Computed values

crystal & space group & method & D(E$_{F}$) [per eV per atom] \\
\hline
orthorhombic AuCu$_{2}$Pd$_{2}$Mn & Pmc2$_{1}$, No. 26 & r²SCAN & 0.28 \\
tetragonal RhNiP & P4/nmm, No. 129 & r²SCAN & 0.12 \\
tetragonal Au$_{6}$CrMg & P4/mmm, No. 123 & r²SCAN & 0.34 \\
monoclinic WLaON$_{2}$ & P2$_{1}$/c, No. 14 & r²SCAN & 0.13 \\
orthorhombic AlNiSc$_{2}$ & Pmm2, No. 25 & r²SCAN & 0.43 \\
orthorhombic In$_{2}$AgLa & Cmcm, No. 63 & r²SCAN & 0.52 \\
trigonal PdTlTeO$_{6}$ & P-31c, No. 163 & r²SCAN & 0.39 \\
hexagonal InNb$_{4}$C$_{2}$Sb & P-6m2, No. 187 & r²SCAN & 0.36 \\
monoclinic Fe$_{2}$SbSe$_{3}$ & Pm, No. 6 & r²SCAN & 0.56 \\
tetragonal Zn$_{4}$Cu$_{15}$Pt & P4/mmm, No. 123 & r²SCAN & 0.28 \\
hexagonal Ni$_{3}$Mn$_{3}$As$_{2}$P & P-62m, No. 189 & r²SCAN & 0.37 \\
monoclinic GaCuPt$_{3}$ & C2/c, No. 15 & r²SCAN & 0.42 \\
orthorhombic In$_{2}$Y$_{3}$La & Pmc2$_{1}$, No. 26 & r²SCAN & 0.75 \\
monoclinic ScCu$_{2}$Te$_{3}$ & C2/m, No. 12 & r2SCAN+rVV10 & 0.38 \\
tetragonal AlCu$_{4}$Sr$_{2}$Si$_{3}$ & P-4m2, No. 115 & r²SCAN & 0.39 \\
orthorhombic Pd$_{2}$Rh$_{2}$La$_{3}$Ge$_{4}$ & Immm, No. 71 & r²SCAN & 0.60 \\
CaLa2ScTe4 & P2/m & r2SCAN+rVV10 & 0.59 \\
rhombohedral Al$_{2}$Cu$_{15}$Ca$_{2}$ & R-3m, No. 166 & r²SCAN & 0.38 \\
tetragonal SnIn$_{2}$Zr$_{9}$ & P4/mmm, No. 123 & r²SCAN & 0.64 \\
tetragonal Ga$_{3}$La$_{5}$ & P4/ncc, No. 130 & r²SCAN & 0.77 \\
tetragonal ZnFe$_{5}$Ti$_{4}$ & P4/mmm, No. 123 & r²SCAN & 0.51 \\
tetragonal IrRh$_{3}$ & P4/mmm, No. 123 & r²SCAN & 1.14 \\
MgNi3Rh3P4 & P-6m2 & r²SCAN & 0.39 \\
Heusler Rh2MnSn & Fm-3m & r²SCAN & 0.29 \\
rhombohedral La$_{8}$P$_{3}$Te$_{4}$S & R-3m, No. 166 & r2SCAN+rVV10 & 0.39 \\
orthorhombic Ga$_{2}$CuMg & Cmcm, No. 63 & r²SCAN & 0.19 \\
cubic Ga$_{2}$RhRu & Fm-3m, No. 225 & r²SCAN & 0.25 \\
tetragonal In$_{4}$CuSc$_{5}$ & P4/mmm, No. 123 & r²SCAN & 0.58 \\
La5Ir3Al2 & I213 & r²SCAN & 1.01 \\
tetragonal AuIr$_{2}$La$_{5}$ & I4/mcm, No. 140 & r²SCAN & 1.13 \\
tetragonal In$_{12}$AgLa$_{3}$ & P4/mmm, No. 123 & r²SCAN & 0.34 \\
Pd3Zn2Al & Cmmm & r²SCAN & 0.36 \\